Simulation summary

Pt7Al3O6 (platinum aluminum oxide) (P-3m1), (10-10) facet by r2SCAN -> surface formation energy 1.63 J m⁻²
Ta2TiSiC4 (P3m1), (11-20) facet, thickness t = 4.9 Å by HISS (remark: doubtful: it includes the strain energy of another functional's geometry) -> surface formation energy 2.09 J m⁻²
CsK2AsO4 (I-42m), (100) surface, 15.9 Å film by HSE06 -> surface formation energy 0.32 J m⁻²
Ag8Cu (P-1), (001) surface, 12.2 Å film by HSE06 (remark: doubtful: it includes the strain energy of another functional's geometry) -> surface formation energy 0.92 J m⁻²
intermetallic Sc3PtCu2 (P-3m1), (01-13) facet by r2SCAN -> surface formation energy 1.45 J m⁻²
intermetallic Ba3Pd2Zn4 (C2/m), (001) facet, thickness t = 8.8 Å by PBEsol -> surface formation energy 0.54 J m⁻²
L11 PtAg (R-3m), (0001) facet by r2SCAN -> surface formation energy 1.29 J m⁻²
intermetallic LuGa2 (Imma), (001) facet, 2 Ga termination above Lu by r2SCAN -> surface formation energy 1.29 J m⁻²
KXe34F (P-6m2), (10-12) facet by r2SCAN+rVV10 (remark: perhaps lowered by a distortion) -> surface formation energy 0.07 J m⁻²
intermetallic ZrIr2 (I41/amd), (001) facet, thickness t = 18.5 Å by r2SCAN+SOC (remark: doubtful: it includes the strain energy of another functional's geometry) -> surface formation energy 2.56 J m⁻²
intermetallic Cu4ZnAl (Pmmn), (001) facet by r2SCAN -> surface formation energy 1.09 J m⁻²
Tl2Zr4Te5 (thallium zirconium telluride) (R3m), (0001) facet by r2SCAN+rVV10 -> surface formation energy 0.27 J m⁻²
CuInS2 (copper indium disulfide) (Pna21), (010) facet, S termination above CuIn by r2SCAN -> surface formation energy 0.50 J m⁻²
Mg2Co5SiB2 (P4/mbm), (110) facet, without spin polarization by r2SCAN -> surface formation energy 2.48 J m⁻²
Gd8Al7SbO24 (P-1), (201) surface by r2SCAN -> surface formation energy 1.08 J m⁻²
Rh2Ga2Ge (P-3m1), (10-10) surface, 7.2 Å film by HSE06 (remark: doubtful: it includes the strain energy of another functional's geometry) -> surface formation energy 1.46 J m⁻²
intermetallic MgAg5Al2 (I4/mmm), (312) facet by r2SCAN -> surface formation energy 1.05 J m⁻²
KN3 (potassium azide) (R-3m), (11-20) facet, thickness t = 6.2 Å by PBEsol -> surface formation energy 0.17 J m⁻²
intermetallic ZrNiAuAl (P-3m1), (10-10) facet, thickness t = 3.7 Å by WC (remark: doubtful: it includes the strain energy of another functional's geometry) -> surface formation energy 2.40 J m⁻²
CdTi2O5 (Cmcm), (023) surface by r2SCAN -> surface formation energy 0.77 J m⁻²
Ca10(CO3)(PO4)6 (P1), (101) surface by r2SCAN -> surface formation energy 0.88 J m⁻²
ε-Cu3Sn (Pmmn), (010) surface, ending in half a plane of CuSn over 2 Cu by r2SCAN -> surface formation energy 1.13 J m⁻²
CaTiO3 (calcium titanium trioxide) (R3c), (11-20) facet by r2SCAN -> surface formation energy 1.24 J m⁻²
BaMgO2 (barium magnesium oxide) (P3121), (11-22) facet by r2SCAN -> surface formation energy 1.07 J m⁻²